First-principles data

CdGeN<sub>2</sub> (space group I-42d) by r2SCAN → vibrational entropy (50 K) 6.8 J/(mol K), vibrational entropy (100 K) 22.8 J/(mol K), vibrational entropy (200 K) 54.0 J/(mol K), vibrational entropy (298 K) 80.4 J/(mol K), vibrational entropy (600 K) 138.8 J/(mol K), vibrational entropy (1000 K) 186.8 J/(mol K)